Computed values

* LaMnAsO6 (P312, #149): r²SCAN+rVV10 unit cell volume 109.2 Å³, number of formula units Z 1
* copper nitride (Pm-3m, #221): hybrid DFT (HSE06) unit cell volume 55.65 Å³, number of formula units Z 1
* Ca2GdO2(BO3) (C2/m, #12): DFT (r2SCAN) unit cell volume 478.8 Å³, number of formula units Z 4
* AuRhSe2 (R-3m): DFT (r2SCAN) unit cell volume (hexagonal axes) 263.8 Å³, number of atoms in the cell 12
* GeSi2C2Sn (Cm, #8): DFT-PBEsol unit cell volume 180.5 Å³, number of formula units Z 2, volume per atom 15.04 Å³
* Ti2Ge (I4/mcm): DFT (r2SCAN) unit cell volume (Z = 4) 193.7 Å³
* CdHg4Se5 (I-4m2, #119): DFT-PBE unit cell volume 625.8 Å³, number of formula units Z 2, volume per atom 31.29 Å³
* NaBaTiBiO6 (F-43m, #216): r²SCAN+D3(BJ)-ATM unit cell volume (40 atoms) 527.0 Å³
* ThZnAsN (Cmc21, #36): HSE06+D3 unit cell volume (Z = 4) 308.0 Å³, volume per atom 19.25 Å³
* ordered ZnS0.8Se0.2 (Cm, #8): DFT (r2SCAN) unit cell volume 403.3 Å³, number of atoms in the cell 20, volume per atom 20.16 Å³
* NaAuI6 (P-1): hybrid DFT (HSE06) unit cell volume (Z = 1) 383.3 Å³
* Y3CS2 (Immm, #71): DFT (r2SCAN) unit cell volume (12 atoms) 237.0 Å³
* GeSi5 (P-3m1, #164): WC unit cell volume 246.3 Å³, number of atoms in the cell 12
* ThOF2 (Pmmn): DFT-PBEsol unit cell volume 99.28 Å³, number of atoms in the cell 8, volume per atom 12.41 Å³
* CuAu-ordered Ga0.5Al0.5N: DFT-PBEsol unit cell volume (4 atoms) 43.68 Å³, volume per atom 10.92 Å³
* Co3Ga2 (P4/mmm, #123): DFT (r2SCAN) (remark: doubtful) unit cell volume 116.0 Å³, number of atoms in the cell 10